First-principles data

Crystal & Symmetry & Case & Theory & Result \\
\hline
Zn3P2S8 & P-4n2 & holes & r2SCAN + spin-orbit coupling & Seebeck coefficient at 600 K and a carrier concentration of 1e+18 cm⁻³ 645 μV/K; Seebeck coefficient at 600 K and a carrier concentration of 1e+19 cm⁻³ 448 μV/K; Seebeck coefficient at 600 K and a carrier concentration of 1e+20 cm⁻³ 259 μV/K; Seebeck coefficient at 600 K and a carrier concentration of 1e+21 cm⁻³ 112 μV/K \\
NaInSi$_2$O$_6$ pyroxene & - & mobile electrons & r2SCAN + spin-orbit coupling & Seebeck coefficient at 600 K and a carrier concentration of 1e+18 cm⁻³ -478 μV/K; Seebeck coefficient at 600 K and a carrier concentration of 1e+19 cm⁻³ -282 μV/K; Seebeck coefficient at 600 K and a carrier concentration of 1e+20 cm⁻³ -113 μV/K \\